According to PBEsol, Y3Ni2MnAl3 (P-62m) has a unit cell volume (Z = 1) of 162.3 Å³.
At the PBE+D3(BJ) level, TaWS2Se2 (P-6m2) shows a unit cell volume (6 atoms) of 115.9 Å³ and a volume per atom of 19.31 Å³.
At the r2SCAN+rVV10 level, Rb3TbHo2Se6 (C2/m, No. 12) shows a unit cell volume of 717.1 Å³, a number of formula units Z of 2 and a volume per atom of 29.88 Å³.
At the r2SCAN+U level, Zn2CoTa2O8 (C2/c, No. 15) shows a unit cell volume (52 atoms) of 584.0 Å³.
At the r2SCAN level, Ba2ZnGa (Imm2, No. 44) shows a unit cell volume (8 atoms) of 252.6 Å³.
At the PBE level, LaCu2Si2 (I4/mmm, No. 139) shows a unit cell volume (10 atoms) of 172.3 Å³ and a volume per atom of 17.23 Å³.
At the r2SCAN level, NaBS2 (R-3c, No. 167) shows a unit cell volume (hexagonal axes, 72 atoms) of 1474 Å³.
At the PBEsol level, BaSrZn6In (P3m1, No. 156) shows a unit cell volume (Z = 1) of 191.2 Å³.
According to MACE-MPA-0 (machine-learned potential), ordered InAs0.5Sb0.5 (Pmn2_1, No. 31) has a unit cell volume (8 atoms) of 262.3 Å³.
According to r2SCAN, BaTi5O11 (P2_1/c, No. 14) has a unit cell volume (Z = 4) of 806.5 Å³ and a volume per atom of 11.86 Å³.
At the rSCAN level, PbGe3 (P3m1) shows a unit cell volume (4 atoms) of 109.5 Å³ and a volume per atom of 27.36 Å³.
At the PET-OMAD-S (machine-learned potential) level, Cd5Be3Te8 (Cm, No. 8) shows a unit cell volume (32 atoms) of 932.5 Å³.
At the PET-OMat-S (machine-learned potential) level, Ti2GeN (P6_3/mmc, No. 194) shows a unit cell volume (Z = 2) of 103.5 Å³ and a volume per atom of 12.94 Å³.
According to PBE, Sr2TiSnO6 (C2/m, No. 12) has a unit cell volume of 258.9 Å³ and a number of formula units Z of 2.
At the optB86b-vdW level, Nb5Si3 (I4/mcm, No. 140) shows a unit cell volume of 514.2 Å³ and a number of formula units Z of 4.
According to LDA, BaP2O5F2 (C2, No. 5) has a unit cell volume of 261.6 Å³ and a number of atoms in the cell of 20.
At the r2SCAN+rVV10 level, HgReCl6 (R-3, No. 148) shows a unit cell volume (hexagonal axes, Z = 3) of 560.6 Å³ and a volume per atom of 23.36 Å³.
According to r2SCAN, NbRuSn (F-43m) has a unit cell volume (12 atoms) of 237.0 Å³ and a volume per atom of 19.75 Å³.
According to SevenNet-l3i5 (machine-learned potential), Ba4SiGe (R-3m) has a unit cell volume (hexagonal axes) of 795.7 Å³, a number of atoms in the cell of 18 and a volume per atom of 44.21 Å³.
At the MACE-MPA-0 (machine-learned potential) level, YInAl2O6 (R32) shows a unit cell volume (hexagonal axes, Z = 3) of 311.4 Å³.
According to GFN1-xTB (tight binding), TiMo3S8 (P-6m2) (remark: doubtful: it relaxed to a cell whose proportions differ from the given one's by over 8%) has a unit cell volume of 213.6 Å³, a number of formula units Z of 1 and a volume per atom of 17.80 Å³.
According to r2SCAN, PbTiO2Te (P4/mmm, No. 123) has a unit cell volume (Z = 1) of 92.84 Å³ and a volume per atom of 18.57 Å³.
According to r2SCAN, CaMg2N2 (P-3m1, No. 164) has a unit cell volume (Z = 1) of 65.35 Å³ and a volume per atom of 13.07 Å³.
According to MACE-MPA-0 (machine-learned potential), ordered In0.5Ga0.5Sb (Cm, No. 8) has a unit cell volume (16 atoms) of 524.8 Å³ and a volume per atom of 32.80 Å³.
At the r2SCAN+rVV10 level, NaMo3Se3 (P63/m) shows a unit cell volume of 289.8 Å³ and a number of formula units Z of 2.
At the GFN1-xTB (tight binding) level, Ge18SnC5 (P31m) shows a unit cell volume (24 atoms) of 462.1 Å³ and a volume per atom of 19.25 Å³.
At the MACE-MPA-0 (machine-learned potential) level, ordered FeSi0.25Ge0.75 (Im-3m, No. 229) shows a unit cell volume of 181.1 Å³ and a number of atoms in the cell of 16.
According to r2SCAN+rVV10, Eu(PF6)Br (R3m) has a unit cell volume (hexagonal axes, 27 atoms) of 439.0 Å³ and a volume per atom of 16.26 Å³.
At the r2SCAN level, BaI4 (P2_1, No. 4) shows a unit cell volume (10 atoms) of 462.5 Å³.
According to r2SCAN, Al3Nb6O11 (P-3m1, No. 164) has a unit cell volume of 224.2 Å³, a number of formula units Z of 1 and a volume per atom of 11.21 Å³.
According to HSE06, LuY15Ag16Se32 (P1, No. 1) has a unit cell volume (64 atoms) of 1602 Å³.
At the LDA level, Nb4FeSi (P4/mcc, No. 124) shows a unit cell volume (12 atoms) of 183.7 Å³ and a volume per atom of 15.31 Å³.